Calculated properties

When hexagonal MgB2 is calculated with phonons alone in r²SCAN, at 300 K, the r2SCAN electron mean free path at room temperature is 18.4 nm.
When Nd2MgSb4 (space group P-4m2) is calculated with phonons alone in r²SCAN, at 300 K, the r2SCAN electron mean free path at room temperature is 9.4 nm.